Ga4As2PBi (space group P-42m) was studied in PBEsol+D3, where its volume of the unit cell (8 atoms) equals 191.2 Å³.
Within HSE06+D3, TlScSe2 (space group R-3m) is found to have a unit-cell volume (hexagonal axes, Z = 3) of 296.0 Å³.
Within r²SCAN, ZrTiC2 (space group R-3m) is found to have a volume of the unit cell (hexagonal axes) of 139.4 Å³ and a number of atoms in the cell of 12.
CdHgZn3S5 (space group R3m) was studied in SevenNet-l3i5+D3(BJ) (machine-learned potential), where its unit-cell volume (hexagonal axes) equals 654.5 Å³ and its number of formula units Z equals 3.
CuSrH3 (space group Pm-3m) was studied in GGA-PBEsol, where its cell volume equals 50.93 Å³, its number of formula units Z equals 1 and its volume per atom equals 10.19 Å³.
Within GGA-PBEsol, Al4NP2As (space group R3m) is found to have a cell volume (hexagonal axes) of 440.2 Å³ and a number of atoms in the cell of 24.
Within SOGGA, V2Mo (space group Fmmm) is found to have a unit cell volume of 164.1 Å³, a number of atoms in the cell of 12 and a volume per atom of 13.68 Å³.
CdHgSe2 (space group P3m1) was studied in Stillinger-Weber (force field), where its unit cell volume equals 111.7 Å³ and its number of formula units Z equals 1.